Co3Ni4Pt2 (#12)
functional: DFT-r2SCAN
E_f: -0.06 eV per atom

Cs4KNiO4 (#14)
functional: r²SCAN+U
theoretical band-gap energy: 1.27 eV

MgCd4S5 (#82)
functional: r²SCAN+rVV10
phonon free energy at 50 K: 34 meV per atom
phonon free energy at 100 K: 30 meV per atom
phonon free energy at 200 K: 9 meV per atom
phonon free energy at 298 K: -21 meV per atom
phonon free energy at 600 K: -156 meV per atom
phonon free energy at 1000 K: -395 meV per atom

MgNb4O10 (#1)
functional: DFT-r2SCAN
energy above the convex hull: 73 meV per atom
atomization energy per atom: 6.56 eV per atom
crystal density: 5.21 g/cc

LaHBrI (#160), at 1.5 gigapascals
functional: HSE06+D3
frequency of the lowest Γ-point optical mode (negative values denote imaginary frequencies): 86.00 cm^-1

La2GeS (#166)
functional: r²SCAN+rVV10
Ge 4p-band center vs. EF (occupied states): -0.85 eV
electron occupation of the 3p subshell per sulfur atom: 4.7
S 3p-band center vs. EF (occupied states): -3.74 eV

SiSn (#164), uniaxial strain ∥ [11-20]: -2%
functional: CHGNet 0.3.0 (machine-learned potential)
energy relative to the unstrained structure: 1.657 meV per atom
uniaxial stress (+ tensile, − compressive): -0.933 GPa

rock-salt BaTe (#225), native tellurium interstitial (Te_i)
functional: r²SCAN+rVV10 with HSE06 band edges
(+/2+) level relative to the valence band maximum: 0.27 eV
(+/2+) level's depth below the conduction band minimum: 2.03 eV
(0/+) level relative to the valence band maximum: 0.29 eV
(0/+) level's depth below the conduction band minimum: 2.01 eV

BaZnSb2O5 (#15)
functional: DFT-r2SCAN
theoretical minimum direct band gap: 2.49 eV

Ni3SnN (#221), biaxially strained by +1.5% in the (111) plane
functional: DFT-PBEsol
frequency of the lowest Γ-point optical mode (negative values denote imaginary frequencies): -63.82 cm^-1

LiV2B6 (#191)
functional: DFT-r2SCAN
B-site field-gradient asymmetry parameter: 0.12
absolute value of eQV_zz/h at the boron nucleus: 0.808 MHz
B NQR frequency ν_NQR (highest line): 0.405 MHz

BeNb2SiO8 (#119), temperature: 300
functional: DFT-r2SCAN
κph ∥ c (300 K, BTE, r2SCAN): 8.46 W/mK

AlS (#194), at the lattice parameters of GaS
functional: r²SCAN+D3(BJ)
remark: without LO-TO splitting
ω_max(Γ): 504 cm^-1

Y8Ru3Au2 (Cmmm)
functional: DFT-r2SCAN
worst-axis ρ0λ: 23.7 ×10⁻¹⁶ Ω m²

TaCo2 (Fd-3m), +1.5% biaxial strain in the (001) plane, other dimensions held
functional: DFT-PBEsol
near-Fermi-level density of states (DOS, window half-width ≈ 0.2 eV): 1.422 states/eV per atom
electron spin polarization in an energy window around EF: -20.38 %
largest on-site spin moment: 0.353 Bohr magnetons
energy relative to the unstrained structure: 10.22 meV per atom
average in-plane normal stress (+ tensile, − compressive): 8.589 GPa

triclinic TlSbS2
functional: DFT (LDA)
remark: of the electrons alone, at long wavelengths
real part of the refractive index: 3.77
Δn: 0.616